[r²SCAN] HfZr4O [#9]: unit cell volume = 473.5 Å³, number of formula units Z = 4
[HSE06+D3] LuSBr [#59]: unit cell volume = 161.5 Å³, number of formula units Z = 2
[revPBE+D3] UAl3 (uranium trialuminide) [#221]: unit cell volume = 73.92 Å³, number of atoms in the cell = 4
[GGA-PBE] rutile tungsten(IV) oxide: unit cell volume (Z = 2) = 67.92 Å³
[DFT-LDA] TlCrF6 [#148]: unit cell volume (hexagonal axes) = 298.2 Å³, number of atoms in the cell = 24
[GGA-PBEsol] CsAsH2 [Cm]: unit cell volume = 201.5 Å³, number of formula units Z = 2
[SevenNet-0 (machine-learned potential)] CsTiBr3 [#194]: unit cell volume (10 atoms) = 327.1 Å³, volume per atom = 32.71 Å³
[r²SCAN] NdScSn [#139]: unit cell volume (12 atoms) = 339.6 Å³, volume per atom = 28.30 Å³
[SevenNet-0+D3(BJ) (machine-learned potential)] ScYAl2N4 [#10]: unit cell volume = 85.33 Å³, number of atoms in the cell = 8
[GGA-PBE] NiCuSe2S2 [#10]: unit cell volume = 106.1 Å³, number of atoms in the cell = 6, volume per atom = 17.68 Å³
[HSE06+D3] C8H4N2Se2 [P21/c]: unit cell volume (Z = 2) = 412.5 Å³
[GGA-PBEsol] TiRuNiAl [#216]: unit cell volume = 209.0 Å³, number of formula units Z = 4, volume per atom = 13.06 Å³